DFT results

| formula | symmetry | method | result | lab value |
|---|---|---|---|---|
| Sn<sub>2</sub>Au<sub>2</sub>Sb | #9 | r²SCAN+rVV10 | formation energy relative to the convex hull 94 meV atom⁻¹; E<sub>coh</sub> 3.50 eV atom⁻¹; density of states at the Fermi energy 0.39 per eV per atom; bare Sommerfeld coefficient 4.55 mJ/(mol K²); calculated density 10.13 g cm⁻³; formation energy with SOC -0.044 eV atom⁻¹ | - |
| CoAcSrO<sub>4</sub> | #40 | r²SCAN+U | formation energy relative to the convex hull 5 meV atom⁻¹; density of states at the Fermi energy 0.11 per eV per atom; bare Sommerfeld coefficient 1.89 mJ/(mol K²); calculated density 7.56 g cm⁻³; formation energy with SOC -2.689 eV atom⁻¹ | - |
| CaYMgAl | P4mm | r²SCAN | formation energy relative to the convex hull 74 meV atom⁻¹; E<sub>coh</sub> 3.09 eV atom⁻¹; density of states at the Fermi energy 0.66 per eV per atom; bare Sommerfeld coefficient 6.24 mJ/(mol K²); calculated density 2.80 g cm⁻³ | - |
| Sn<sub>4</sub>Zn<sub>2</sub>Ba<sub>3</sub> | #12 | r²SCAN | formation energy relative to the convex hull 0.0 meV atom⁻¹; E<sub>coh</sub> 3.12 eV atom⁻¹; density of states at the Fermi energy 0.24 per eV per atom; bare Sommerfeld coefficient 5.13 mJ/(mol K²); calculated density 5.71 g cm⁻³; formation energy with SOC -0.666 eV atom⁻¹ | - |
| Co<sub>17</sub>Y<sub>2</sub>H<sub>3</sub> | #166 | r²SCAN | formation energy relative to the convex hull 90 meV atom⁻¹; E<sub>coh</sub> 4.44 eV atom⁻¹; density of states at the Fermi energy 0.77 per eV per atom; bare Sommerfeld coefficient 39.8 mJ/(mol K²); calculated density 8.11 g cm⁻³ | - |
| La6Sn2CO | Fm-3m | r²SCAN | formation energy relative to the convex hull 0.0 meV atom⁻¹; E<sub>coh</sub> 5.24 eV atom⁻¹; density of states at the Fermi energy 0.56 per eV per atom; bare Sommerfeld coefficient 13.3 mJ/(mol K²); calculated density 6.72 g cm⁻³; formation energy with SOC -1.181 eV atom⁻¹ | - |
| TaNbMoMn | F-43m | r²SCAN | formation energy relative to the convex hull 73 meV atom⁻¹; E<sub>coh</sub> 5.87 eV atom⁻¹; density of states at the Fermi energy 0.36 per eV per atom; bare Sommerfeld coefficient 3.40 mJ/(mol K²); calculated density 11.32 g cm⁻³; formation energy with SOC -0.062 eV atom⁻¹ | - |
| Cu<sub>2</sub>SeF | #12 | r²SCAN | formation energy relative to the convex hull 101 meV atom⁻¹; E<sub>coh</sub> 3.50 eV atom⁻¹; density of states at the Fermi energy 0.41 per eV per atom; bare Sommerfeld coefficient 3.88 mJ/(mol K²); calculated density 6.25 g cm⁻³ | - |
| Zn<sub>3</sub>Ni<sub>2</sub>Mg | #191 | r²SCAN | formation energy relative to the convex hull 44 meV atom⁻¹; E<sub>coh</sub> 2.78 eV atom⁻¹; density of states at the Fermi energy 0.51 per eV per atom; bare Sommerfeld coefficient 7.14 mJ/(mol K²); calculated density 6.56 g cm⁻³ | - |
| Pa<sub>2</sub>In<sub>2</sub>S<sub>5</sub> | #64 | r²SCAN+rVV10 | formation energy relative to the convex hull 102 meV atom⁻¹; E<sub>coh</sub> 5.17 eV atom⁻¹; density of states at the Fermi energy 0.20 per eV per atom; bare Sommerfeld coefficient 4.32 mJ/(mol K²); calculated density 6.43 g cm⁻³; formation energy with SOC -1.347 eV atom⁻¹ | - |
| HfTiZn | I4mm | r²SCAN | formation energy relative to the convex hull 15 meV atom⁻¹; E<sub>coh</sub> 4.35 eV atom⁻¹; density of states at the Fermi energy 0.82 per eV per atom; bare Sommerfeld coefficient 5.82 mJ/(mol K²); calculated density 9.07 g cm⁻³; formation energy with SOC -0.179 eV atom⁻¹ | - |
| Ga<sub>3</sub>NiZr<sub>3</sub> | #12 | r²SCAN | formation energy relative to the convex hull 37 meV atom⁻¹; E<sub>coh</sub> 4.99 eV atom⁻¹; density of states at the Fermi energy 0.63 per eV per atom; bare Sommerfeld coefficient 10.43 mJ/(mol K²); calculated density 7.22 g cm⁻³ | - |
| Li17Ag3Sn6 | P31m | r²SCAN | formation energy relative to the convex hull 13 meV atom⁻¹; E<sub>coh</sub> 2.50 eV atom⁻¹; density of states at the Fermi energy 0.25 per eV per atom; bare Sommerfeld coefficient 15.6 mJ/(mol K²); calculated density 4.02 g cm⁻³; formation energy with SOC -0.383 eV atom⁻¹ | - |
| ZnCa<sub>2</sub>Sr | #99 | r²SCAN | formation energy relative to the convex hull 31 meV atom⁻¹; E<sub>coh</sub> 1.96 eV atom⁻¹; density of states at the Fermi energy 0.93 per eV per atom; bare Sommerfeld coefficient 8.76 mJ/(mol K²); calculated density 2.69 g cm⁻³ | - |
| GaZn<sub>2</sub>La<sub>8</sub> | #12 | r²SCAN | formation energy relative to the convex hull 45 meV atom⁻¹; E<sub>coh</sub> 3.61 eV atom⁻¹; density of states at the Fermi energy 0.93 per eV per atom; bare Sommerfeld coefficient 24.0 mJ/(mol K²); calculated density 6.32 g cm⁻³ | - |
| FeP<sub>2</sub>O<sub>7</sub> | #11 | r²SCAN+U | formation energy relative to the convex hull 105 meV atom⁻¹; density of states at the Fermi energy 0.37 per eV per atom; bare Sommerfeld coefficient 8.8 mJ/(mol K²); calculated density 2.71 g cm⁻³ | - |
| Ag<sub>3</sub>Yb<sub>5</sub> | #140 | r²SCAN | formation energy relative to the convex hull 3 meV atom⁻¹; E<sub>coh</sub> 2.63 eV atom⁻¹; density of states at the Fermi energy 0.97 per eV per atom; bare Sommerfeld coefficient 18.32 mJ/(mol K²); calculated density 9.07 g cm⁻³; formation energy with SOC -0.292 eV atom⁻¹ | density 8.41 g/cm³ (Cr5B3 type, X-ray density, X-ray diffraction) |
| AgIr<sub>5</sub>La<sub>8</sub> | #82 | r²SCAN | formation energy relative to the convex hull 9 meV atom⁻¹; E<sub>coh</sub> 5.69 eV atom⁻¹; density of states at the Fermi energy 0.27 per eV per atom; bare Sommerfeld coefficient 9.0 mJ/(mol K²); calculated density 9.67 g cm⁻³; formation energy with SOC -0.664 eV atom⁻¹ | - |
| Bi<sub>2</sub>Pt<sub>7</sub>PdAs<sub>2</sub> | #139 | r²SCAN | formation energy relative to the convex hull 10 meV atom⁻¹; E<sub>coh</sub> 4.77 eV atom⁻¹; density of states at the Fermi energy 0.55 per eV per atom; bare Sommerfeld coefficient 15.6 mJ/(mol K²); calculated density 14.4 g cm⁻³; formation energy with SOC -0.204 eV atom⁻¹ | - |
| Ru<sub>3</sub>NbZr<sub>2</sub> | #65 | r²SCAN | formation energy relative to the convex hull 38 meV atom⁻¹; E<sub>coh</sub> 6.66 eV atom⁻¹; density of states at the Fermi energy 0.61 per eV per atom; bare Sommerfeld coefficient 8.64 mJ/(mol K²); calculated density 9.56 g cm⁻³ | - |
| In<sub>2</sub>Pd<sub>2</sub>Sr | #62 | r²SCAN | formation energy relative to the convex hull 25 meV atom⁻¹; E<sub>coh</sub> 3.64 eV atom⁻¹; density of states at the Fermi energy 0.47 per eV per atom; bare Sommerfeld coefficient 5.60 mJ/(mol K²); calculated density 7.54 g cm⁻³ | - |
| CuPdSrSb<sub>2</sub> | #119 | r²SCAN | formation energy relative to the convex hull 37 meV atom⁻¹; E<sub>coh</sub> 3.62 eV atom⁻¹; density of states at the Fermi energy 0.25 per eV per atom; bare Sommerfeld coefficient 3.00 mJ/(mol K²); calculated density 7.15 g cm⁻³; formation energy with SOC -0.638 eV atom⁻¹ | - |
| Sn<sub>2</sub>AgSe<sub>3</sub> | #71 | r²SCAN | formation energy relative to the convex hull 24 meV atom⁻¹; E<sub>coh</sub> 3.18 eV atom⁻¹; density of states at the Fermi energy 0.35 per eV per atom; bare Sommerfeld coefficient 4.92 mJ/(mol K²); calculated density 6.60 g cm⁻³; formation energy with SOC -0.344 eV atom⁻¹ | - |
| Hf<sub>4</sub>MnS<sub>8</sub> | #166 | r²SCAN | formation energy relative to the convex hull 18 meV atom⁻¹; E<sub>coh</sub> 5.69 eV atom⁻¹; density of states at the Fermi energy 0.28 per eV per atom; bare Sommerfeld coefficient 8.6 mJ/(mol K²); calculated density 6.25 g cm⁻³; formation energy with SOC -1.664 eV atom⁻¹ | - |
| Sn<sub>3</sub>Nb<sub>10</sub>Ge<sub>3</sub> | #42 | r²SCAN | formation energy relative to the convex hull 11 meV atom⁻¹; E<sub>coh</sub> 5.73 eV atom⁻¹; density of states at the Fermi energy 0.49 per eV per atom; bare Sommerfeld coefficient 18.6 mJ/(mol K²); calculated density 8.70 g cm⁻³; formation energy with SOC -0.375 eV atom⁻¹ | - |
| Y<sub>6</sub>CS<sub>5</sub> | #12 | r²SCAN | formation energy relative to the convex hull 0.0 meV atom⁻¹; E<sub>coh</sub> 5.99 eV atom⁻¹; density of states at the Fermi energy 0.34 per eV per atom; bare Sommerfeld coefficient 9.7 mJ/(mol K²); calculated density 4.76 g cm⁻³ | - |
| PdNbHf<sub>2</sub> | #123 | r²SCAN | formation energy relative to the convex hull 44 meV atom⁻¹; E<sub>coh</sub> 6.17 eV atom⁻¹; density of states at the Fermi energy 0.81 per eV per atom; bare Sommerfeld coefficient 7.60 mJ/(mol K²); calculated density 12.26 g cm⁻³; formation energy with SOC -0.353 eV atom⁻¹ | - |
| Zn<sub>3</sub>V<sub>2</sub>Ti<sub>4</sub>C<sub>3</sub> | #15 | r²SCAN | formation energy relative to the convex hull 39 meV atom⁻¹; E<sub>coh</sub> 5.19 eV atom⁻¹; density of states at the Fermi energy 0.46 per eV per atom; bare Sommerfeld coefficient 13.0 mJ/(mol K²); calculated density 5.61 g cm⁻³ | - |
| Zn<sub>3</sub>Y | #63 | r²SCAN | formation energy relative to the convex hull 54 meV atom⁻¹; E<sub>coh</sub> 2.49 eV atom⁻¹; density of states at the Fermi energy 0.43 per eV per atom; bare Sommerfeld coefficient 4.08 mJ/(mol K²); calculated density 6.44 g cm⁻³ | - |
| BiGeTe<sub>3</sub> | #12 | r²SCAN+rVV10 | formation energy relative to the convex hull 86 meV atom⁻¹; E<sub>coh</sub> 2.93 eV atom⁻¹; density of states at the Fermi energy 0.05 per eV per atom; bare Sommerfeld coefficient 0.60 mJ/(mol K²); calculated density 6.87 g cm⁻³; formation energy with SOC -0.067 eV atom⁻¹ | - |
| PaTlLiS<sub>4</sub> | #11 | r²SCAN | formation energy relative to the convex hull 67 meV atom⁻¹; E<sub>coh</sub> 4.41 eV atom⁻¹; density of states at the Fermi energy 0.09 per eV per atom; bare Sommerfeld coefficient 1.54 mJ/(mol K²); calculated density 5.90 g cm⁻³; formation energy with SOC -1.279 eV atom⁻¹ | - |
| ZrMn<sub>3</sub>Na<sub>4</sub>Se<sub>8</sub> | #166 | r²SCAN | formation energy relative to the convex hull 17 meV atom⁻¹; E<sub>coh</sub> 3.68 eV atom⁻¹; density of states at the Fermi energy 0.41 per eV per atom; bare Sommerfeld coefficient 15.5 mJ/(mol K²); calculated density 4.58 g cm⁻³ | - |